Calculated properties

Sr<sub>2</sub>Ag<sub>2</sub>SeSF<sub>2</sub> in P4mm, No. 99 was studied in DFT-r2SCAN, where its conduction-band density-of-states effective mass equals 0.35 m0, its electron effective density of states (Nc) at room temperature equals 5.2e+18 per cm³, its ΔE to next CB equals 2.15 eV, its m<sub>h</sub>* equals 1.1 m0, its hole DOS effective mass equals 3.8 m0 and its N<sub>v</sub> at room temperature equals 1.8e+20 per cm³.

AcCr(PO<sub>4</sub>)<sub>2</sub> in P-3, No. 147 was studied in r²SCAN+U, where its conduction-band density-of-states effective mass equals 13 m0, its electron effective density of states (Nc) at room temperature equals 1.2e+21 per cm³, its gap to the next-higher conduction band in the same spin channel equals 0.00 eV, its energy separation to the opposite-spin conduction band minimum equals 0.69 eV, its m<sub>h</sub>* equals 4.8 m0 and its hole DOS effective mass equals 7.3 m0.

Y<sub>6</sub>PdBr<sub>10</sub> in P-1, No. 2 was studied in r²SCAN+rVV10, where its conduction-band density-of-states effective mass equals 0.96 m0, its electron effective density of states (Nc) at room temperature equals 2.4e+19 per cm³, its ΔE to next CB equals 0.13 eV, its m<sub>h</sub>* equals 1.3 m0, its hole DOS effective mass equals 1.6 m0 and its N<sub>v</sub> at room temperature equals 5e+19 per cm³.

Within r²SCAN+U, K<sub>3</sub>Na<sub>3</sub>NiF<sub>8</sub> in R-3m, No. 166 is found to have a conduction-band density-of-states effective mass of 5.6 m0, an electron effective density of states (Nc) at room temperature of 3.4e+20 per cm³, a gap to the next-higher conduction band in the same spin channel of 0.06 eV, an energy separation to the opposite-spin conduction band minimum of 0.01 eV, a hole DOS effective mass of 28 m0 and a N<sub>v</sub> at room temperature of 3.6e+21 per cm³.

Within DFT-r2SCAN, Sr<sub>2</sub>NiNpS<sub>5</sub> in Cmc2<sub>1</sub>, No. 36 is found to have a conduction-band density-of-states effective mass of 8.1 m0, an electron effective density of states (Nc) at room temperature of 5.8e+20 per cm³, a gap to the next-higher conduction band in the same spin channel of 0.00 eV, a m<sub>h</sub>* of 1.0 m0, a hole DOS effective mass of 2.0 m0 and a N<sub>v</sub> at room temperature of 7e+19 per cm³.

Bi<sub>2</sub>O<sub>3</sub> in P-3m1, No. 164 was studied in DFT-r2SCAN, where its conduction-band density-of-states effective mass equals 0.73 m0, its electron effective density of states (Nc) at room temperature equals 1.6e+19 per cm³, its ΔE to next CB equals 3.03 eV, its m<sub>h</sub>* equals 1.0 m0, its hole DOS effective mass equals 2.7 m0 and its N<sub>v</sub> at room temperature equals 1.1e+20 per cm³.

RbLiSiAs2 in C2/m was studied in r²SCAN+rVV10, where its conduction-band density-of-states effective mass equals 0.29 m0, its electron effective density of states (Nc) at room temperature equals 3.9e+18 per cm³, its ΔE to next CB equals 0.76 eV, its m<sub>h</sub>* equals 0.64 m0, its hole DOS effective mass equals 1.7 m0 and its N<sub>v</sub> at room temperature equals 5.5e+19 per cm³.

Within DFT-r2SCAN, MgZr<sub>4</sub>(PO<sub>4</sub>)<sub>6</sub> in Pc, No. 7 is found to have a conduction-band density-of-states effective mass of 19 m0, an electron effective density of states (Nc) at room temperature of 2.1e+21 per cm³, a ΔE to next CB of 0.00 eV, a m<sub>h</sub>* of 27 m0, a hole DOS effective mass of 18 m0 and a N<sub>v</sub> at room temperature of 1.9e+21 per cm³.

Within r²SCAN+rVV10, NaLuSe<sub>2</sub> in R-3m, No. 166 is found to have a conduction-band density-of-states effective mass of 1.3 m0, an electron effective density of states (Nc) at room temperature of 3.8e+19 per cm³, a ΔE to next CB of 2.36 eV, a m<sub>h</sub>* of 0.66 m0, a hole DOS effective mass of 1.4 m0 and a N<sub>v</sub> at room temperature of 4.1e+19 per cm³.

CsK<sub>2</sub>ZrCl<sub>8</sub> in P2/m, No. 10 was studied in r²SCAN+rVV10, where its conduction-band density-of-states effective mass equals 3.6 m0, its electron effective density of states (Nc) at room temperature equals 1.7e+20 per cm³, its gap to the next-higher conduction band in the same spin channel equals 2.17 eV, its m<sub>h</sub>* equals 0.17 m0, its hole DOS effective mass equals 3.5 m0 and its N<sub>v</sub> at room temperature equals 1.6e+20 per cm³.

Within DFT-r2SCAN, MnPaSe<sub>3</sub> in Cmcm, No. 63 is found to have a conduction-band density-of-states effective mass of 12 m0, an electron effective density of states (Nc) at room temperature of 1e+21 per cm³, a gap to the next-higher conduction band in the same spin channel of 0.03 eV, a m<sub>h</sub>* of 1.9 m0, a hole DOS effective mass of 2.2 m0 and a N<sub>v</sub> at room temperature of 8.1e+19 per cm³.

KLaS<sub>4</sub> in P4/nbm, No. 125 was studied in r²SCAN+rVV10, where its conduction-band density-of-states effective mass equals 3.2 m0, its electron effective density of states (Nc) at room temperature equals 1.4e+20 per cm³, its ΔE to next CB equals 0.23 eV, its m<sub>h</sub>* equals 0.67 m0, its hole DOS effective mass equals 1.3 m0 and its N<sub>v</sub> at room temperature equals 3.8e+19 per cm³.